DFT results

Compound & Space group & Method & Result \\
\hline
Al2(CN2)Br4 & C2/m & r²SCAN+D4 & theoretical minimum direct band gap 3.48 eV \\
Nb6CO2 & P-31m & GGA-PBEsol & electron-phonon-coupling-weighted log-average phonon energy 20.0 meV; λ$_{L}$ (clean limit) 61 nm; intrinsic coherence length ξ$_{0}$ 74 nm; spread of SC gap Δ(k) over the FS 23 %; λ$_{ep}$⟨(ħω)²⟩ 504 meV² \\